Calculated properties

Calculations on Tl₂Te (C2/c) with r2SCAN+rVV10 yield a mean Tl Bader volume of 30.4 Å^3 and a mean Te Bader volume of 38.6 Å^3.
With r2SCAN+rVV10, we obtain for RhAuSb₆ (C2/m) a mean Rh Bader volume of 20.1 Å^3, a mean Au Bader volume of 24.4 Å^3 and a mean Sb Bader volume of 27.9 Å^3.
With DFT (r2SCAN), we obtain for Ba₃IrIn₃ (C2/m) a mean Ba Bader volume of 31.9 Å^3, a mean Ir Bader volume of 31.5 Å^3 and a mean In Bader volume of 38.1 Å^3.
Calculations on MgAgAu₂ (I4̄m2) with DFT (r2SCAN) yield a mean Mg Bader volume of 5.8 Å^3, a mean Ag Bader volume of 18.2 Å^3 and a mean Au Bader volume of 22.7 Å^3.
With r2SCAN+rVV10, we obtain for RbLa₂AgTe₄ (Cmcm) a mean Rb Bader volume of 28.8 Å^3, a mean Ag Bader volume of 23.6 Å^3, a mean La Bader volume of 23.7 Å^3 and a mean Te Bader volume of 47.2 Å^3.
Calculations on Ga4Al2Bi (C2/m) with DFT (r2SCAN) yield a mean Ga Bader volume of 20.1 Å^3, a mean Al Bader volume of 15.2 Å^3 and a mean Bi Bader volume of 27.9 Å^3.
With DFT (r2SCAN), we obtain for Pt₂Ag₅ (C2/m) a mean Pt Bader volume of 18.7 Å^3 and a mean Ag Bader volume of 15.7 Å^3.
With DFT (r2SCAN), we obtain for Y₆Pd₂Ag (Immm) a mean Y Bader volume of 22.1 Å^3, a mean Pd Bader volume of 31.8 Å^3 and a mean Ag Bader volume of 40.6 Å^3.
Calculations on Mg₄IrPt₃ (P4/mmm) with DFT (r2SCAN) yield a mean Mg Bader volume of 5.0 Å^3, a mean Ir Bader volume of 25.4 Å^3 and a mean Pt Bader volume of 25.5 Å^3.
Calculations on ZnHfTeO₆ (P3̄1c) with DFT (r2SCAN) yield a mean Zn Bader volume of 9.7 Å^3, a mean Hf Bader volume of 10.0 Å^3, a mean Te Bader volume of 8.4 Å^3 and a mean O Bader volume of 13.1 Å^3.
Calculations on V₄AuInC₂ (P6̄m2) with DFT (r2SCAN) yield a mean V Bader volume of 9.5 Å^3, a mean Au Bader volume of 21.0 Å^3, a mean In Bader volume of 21.2 Å^3 and a mean C Bader volume of 10.9 Å^3.
With r2SCAN+rVV10, we obtain for FrAgPS₃ (C2/m) a mean Fr Bader volume of 40.7 Å^3, a mean Ag Bader volume of 27.9 Å^3, a mean P Bader volume of 10.8 Å^3 and a mean S Bader volume of 30.8 Å^3.
Calculations on FeRh₂Pt (P4/mmm) with DFT (r2SCAN) yield a mean Fe Bader volume of 9.7 Å^3, a mean Rh Bader volume of 14.5 Å^3 and a mean Pt Bader volume of 16.8 Å^3.
Calculations on Ir3PdGe4 (Pm) with DFT (r2SCAN) yield a mean Ir Bader volume of 18.7 Å^3, a mean Pd Bader volume of 16.6 Å^3 and a mean Ge Bader volume of 13.3 Å^3.
Calculations on Mg₂NiWO₆ (R3) with r2SCAN+U yield a mean Mg Bader volume of 4.7 Å^3, a mean Ni Bader volume of 9.0 Å^3, a mean W Bader volume of 8.5 Å^3 and a mean O Bader volume of 12.9 Å^3.
With r2SCAN+rVV10, we obtain for C13H13NO (P-1) a mean C Bader volume of 10.6 Å^3, a mean H Bader volume of 5.9 Å^3, a mean O Bader volume of 15.8 Å^3 and a mean N Bader volume of 12.1 Å^3.
Calculations on FrTiSe2 (C2/c) with r2SCAN+rVV10 yield a mean Fr Bader volume of 44.7 Å^3, a mean Ti Bader volume of 12.2 Å^3 and a mean Se Bader volume of 42.6 Å^3.
Calculations on Cu₂AgZn (Cmcm) with DFT (r2SCAN) yield a mean Cu Bader volume of 12.5 Å^3, a mean Ag Bader volume of 16.5 Å^3 and a mean Zn Bader volume of 12.2 Å^3.
Calculations on YMg₃Rh₈ (R3m) with DFT (r2SCAN) yield a mean Y Bader volume of 14.2 Å^3, a mean Mg Bader volume of 6.1 Å^3 and a mean Rh Bader volume of 20.4 Å^3.
Calculations on SrPdSn₂Si (I4mm) with DFT (r2SCAN) yield a mean Sr Bader volume of 19.6 Å^3, a mean Pd Bader volume of 24.3 Å^3, a mean Sn Bader volume of 25.2 Å^3 and a mean Si Bader volume of 23.1 Å^3.
With DFT (r2SCAN), we obtain for SrZnOSe (Cmc21) a mean Sr Bader volume of 18.7 Å^3, a mean Zn Bader volume of 13.2 Å^3, a mean O Bader volume of 16.3 Å^3 and a mean Se Bader volume of 35.9 Å^3.
Calculations on BiIn₂Te₄ (P4/nnc) with r2SCAN+rVV10 yield a mean Bi Bader volume of 33.4 Å^3, a mean In Bader volume of 22.1 Å^3 and a mean Te Bader volume of 42.9 Å^3.
With DFT (r2SCAN), we obtain for BiIn₂TaO₈ (Cmmm) a mean Bi Bader volume of 12.9 Å^3, a mean In Bader volume of 11.4 Å^3, a mean Ta Bader volume of 9.2 Å^3 and a mean O Bader volume of 13.6 Å^3.
Calculations on La₄B₃C₄ (P2/m) with DFT (r2SCAN) yield a mean La Bader volume of 21.2 Å^3, a mean B Bader volume of 9.0 Å^3 and a mean C Bader volume of 19.1 Å^3.
With DFT (r2SCAN), we obtain for Sr₃Au₂Al₃ (Cmcm) a mean Sr Bader volume of 21.5 Å^3, a mean Au Bader volume of 39.4 Å^3 and a mean Al Bader volume of 23.7 Å^3.
With DFT (r2SCAN), we obtain for Ca₂LaPaN₄ (P2/m) a mean Ca Bader volume of 13.0 Å^3, a mean La Bader volume of 18.9 Å^3, a mean Pa Bader volume of 17.1 Å^3 and a mean N Bader volume of 17.1 Å^3.
Calculations on PbCuNiF₆ (C2/c) with r2SCAN+U yield a mean Pb Bader volume of 22.2 Å^3, a mean Cu Bader volume of 8.8 Å^3, a mean Ni Bader volume of 8.8 Å^3 and a mean F Bader volume of 14.6 Å^3.
With DFT (r2SCAN), we obtain for Pt₄GaSn (P4/mmm) a mean Pt Bader volume of 20.6 Å^3, a mean Ga Bader volume of 10.0 Å^3 and a mean Sn Bader volume of 15.2 Å^3.
With DFT (r2SCAN), we obtain for NbCoRuGa (F-43m) a mean Nb Bader volume of 12.9 Å^3, a mean Co Bader volume of 12.6 Å^3, a mean Ru Bader volume of 17.9 Å^3 and a mean Ga Bader volume of 12.7 Å^3.
With DFT (r2SCAN), we obtain for PtZn₅ (P6̄2m) a mean Pt Bader volume of 20.5 Å^3 and a mean Zn Bader volume of 12.7 Å^3.
With DFT (r2SCAN), we obtain for VFeAl12 (Amm2) a mean V Bader volume of 17.3 Å^3, a mean Fe Bader volume of 30.7 Å^3 and a mean Al Bader volume of 14.0 Å^3.
With DFT (r2SCAN), we obtain for Ho₃ReB₇ (Cmcm) a mean Ho Bader volume of 14.3 Å^3, a mean Re Bader volume of 14.6 Å^3 and a mean B Bader volume of 10.1 Å^3.